{"compound": "palladium boride Pd₆B", "space_group": "C2/c, No. 15", "method": "r²SCAN", "R(450 nm) [%]": 56, "R(550 nm) [%]": 60, "R(633 nm) [%]": 62, "R(650 nm) [%]": 63}